With r2SCAN meta-GGA, we obtain for CaPtP₂ (P2/m) an imaginary dielectric function ε2 (interband only) at 0.5 eV of 4.8, an imaginary dielectric function ε2 (interband only) at 0.75 eV of 3.7, an imaginary dielectric function ε2 (interband only) at 1 eV of 3.6, an imaginary dielectric function ε2 (interband only) at 1.25 eV of 5.6, an imaginary dielectric function ε2 (interband only) at 1.5 eV of 13 and an imaginary dielectric function ε2 (interband only) at 2 eV of 13.
With r2SCAN meta-GGA, we obtain for Ca₂Pt₄InSi₃ (P4̄m2) an imaginary dielectric function ε2 (interband only) at 3 eV of 6.3 and an imaginary dielectric function ε2 (interband only) at 5 eV of 6.4.
Calculations on SrNiAuSn₂ (P4/nmm) with r2SCAN meta-GGA yield an imaginary dielectric function ε2 (interband only) at 0.5 eV of 37, an imaginary dielectric function ε2 (interband only) at 0.75 eV of 38, an imaginary dielectric function ε2 (interband only) at 1 eV of 27, an imaginary dielectric function ε2 (interband only) at 1.25 eV of 21, an imaginary dielectric function ε2 (interband only) at 1.5 eV of 20 and an imaginary dielectric function ε2 (interband only) at 2 eV of 14.
With r2SCAN meta-GGA, we obtain for Y₅RhPd₄ (P4/mmm) an imaginary dielectric function ε2 (interband only) at 0.5 eV of 36, an imaginary dielectric function ε2 (interband only) at 0.75 eV of 11, an imaginary dielectric function ε2 (interband only) at 1 eV of 11, an imaginary dielectric function ε2 (interband only) at 1.25 eV of 13, an imaginary dielectric function ε2 (interband only) at 1.5 eV of 13 and an imaginary dielectric function ε2 (interband only) at 2 eV of 8.1.
Calculations on Ca₂Au₇Ga₂ (C2/m) with r2SCAN meta-GGA yield an imaginary dielectric function ε2 (interband only) at 0.5 eV of 85, an imaginary dielectric function ε2 (interband only) at 0.75 eV of 71, an imaginary dielectric function ε2 (interband only) at 1 eV of 35, an imaginary dielectric function ε2 (interband only) at 1.25 eV of 23, an imaginary dielectric function ε2 (interband only) at 1.5 eV of 16 and an imaginary dielectric function ε2 (interband only) at 2 eV of 11.
With r2SCAN+rVV10, we obtain for GaHf2Te4 (C2/m) an imaginary dielectric function ε2 (interband only) at 0.5 eV of 3.1, an imaginary dielectric function ε2 (interband only) at 0.75 eV of 2.9, an imaginary dielectric function ε2 (interband only) at 1 eV of 1.8, an imaginary dielectric function ε2 (interband only) at 1.25 eV of 7.7, an imaginary dielectric function ε2 (interband only) at 1.5 eV of 13 and an imaginary dielectric function ε2 (interband only) at 2 eV of 9.0.
With r2SCAN+rVV10, we obtain for AgSb₂Se₄ (C2/m) an imaginary dielectric function ε2 (interband only) at 3 eV of 23 and an imaginary dielectric function ε2 (interband only) at 5 eV of 7.7.
With r2SCAN meta-GGA, we obtain for Zr₃Al₂O (P4₁32) an imaginary dielectric function ε2 (interband only) at 3 eV of 18 and an imaginary dielectric function ε2 (interband only) at 5 eV of 9.4.
With r2SCAN meta-GGA, we obtain for PtTi3N2 (P63/mmc) an imaginary dielectric function ε2 (interband only) at 3 eV of 10 and an imaginary dielectric function ε2 (interband only) at 5 eV of 9.0.
With r2SCAN+rVV10, we obtain for Ba₃Ca₂Sb₄ (C2/m) an imaginary dielectric function ε2 (interband only) at 3 eV of 11 and an imaginary dielectric function ε2 (interband only) at 5 eV of 6.4.
With r2SCAN meta-GGA, we obtain for Ba₂PtSn₃ (Pmm2) an imaginary dielectric function ε2 (interband only) at 3 eV of 9.8 and an imaginary dielectric function ε2 (interband only) at 5 eV of 6.4.
With r2SCAN meta-GGA, we obtain for Y₄Pt₃Cu (Pm) an imaginary dielectric function ε2 (interband only) at 3 eV of 12 and an imaginary dielectric function ε2 (interband only) at 5 eV of 7.0.